Computed values

ordered Ba0.5Sr0.5HgSb (P-3m1, trigonal) (under an applied pressure of 6 GPa) was studied in HSE06, where its calculated VBM–CBM gap equals 0.00 eV.
Within DD-PBE0, CdScAsSe (R3m, rhombohedral) is found to have a calculated VBM–CBM gap of 2.42 eV.
ScSbO4 (P-42_1m, tetragonal) was studied in r²SCAN, where its calculated VBM–CBM gap equals 2.78 eV.
Within HSE06, a randomly mixed alloy of Sr0.938Ru0.062O (Fm-3m, cubic) is found to have a calculated VBM–CBM gap of 3.15 eV.
ordered Cd0.375Zn0.625O (P3m1, trigonal) was studied in HSE06, where its calculated VBM–CBM gap equals 1.30 eV.
KCuO (I4/mmm) (+1.5% biaxial strain in the (001) plane) was studied in r²SCAN, where its calculated VBM–CBM gap equals 1.55 eV.
Within HSE06, MnBO3 (P-1, triclinic) is found to have a calculated VBM–CBM gap of 1.21 eV.
LiTaCoGa (F-43m, cubic) was studied in r2SCAN+rVV10, where its calculated VBM–CBM gap equals 1.24 eV.
tetragonal silicon disulfide (I-42d, tetragonal) (under an applied pressure of 3 GPa) was studied in WC, where its calculated VBM–CBM gap equals 2.67 eV.
ordered In0.25Ga0.75P0.25As0.75 (R3m, rhombohedral) (uniaxial strain ε = +1% along [1-100]) was studied in LDA, where its calculated VBM–CBM gap equals 0.00 eV.
Within HSE06, CsMo6Te7 (R-3) is found to have a calculated VBM–CBM gap of 0.00 eV.
Within AM05, K2CdTiO4 (I-4, tetragonal) is found to have a calculated VBM–CBM gap of 3.08 eV.
Within HSE06, SrCa3SnSi (R-3m) is found to have a calculated VBM–CBM gap of 0.75 eV.
Within HSE06, a randomly mixed alloy of Lu0.5Bi0.5VO4 (I4_1/a, tetragonal) is found to have a calculated VBM–CBM gap of 3.55 eV.
CaGe3Se4 (Pm, monoclinic) was studied in HSEsol, where its calculated VBM–CBM gap equals 0.82 eV.
Lu3Mg2GaHf2O12 (I4_1/acd, tetragonal) was studied in HSE06, where its calculated VBM–CBM gap equals 5.87 eV.
Within HSE12s, Fe2Co2Cu5Au3 (Cm, monoclinic) (-1% equibiaxial strain in (001)) is found to have a calculated VBM–CBM gap of 0.00 eV.
Within HSE06, Fr2KEuBr6 (Fm-3m, cubic) is found to have a calculated VBM–CBM gap of 1.75 eV.
tantalum arsenide (TaAs) (I4_1md, tetragonal) was studied in r²SCAN, where its calculated VBM–CBM gap equals 0.00 eV.
Within HSE06, ordered InAl0.5Ga0.5Se3 (P1, triclinic) (uniaxial strain ε = +2.25% along [001]) is found to have a calculated VBM–CBM gap of 1.98 eV.
Experimentally, unstrained SnI2 (C2/m) has a band gap of 2.4 eV. Within DD-r2SCANH, tin(II) iodide (SnI2) (P3m1, trigonal) (with the lattice vectors of PbI2) is found to have a calculated VBM–CBM gap of 2.85 eV.
A random alloy of Cu2HgGe0.6Sn0.4S4 (I-42m) was studied in HSE06, where its calculated VBM–CBM gap equals 0.92 eV.
Within r2SCAN+rVV10, CsRbNpBr6 (P-31c, trigonal) is found to have a calculated VBM–CBM gap of 1.65 eV.
CsTh2Al4Si6 (P-3m1) was studied in r²SCAN, where its calculated VBM–CBM gap equals 0.00 eV.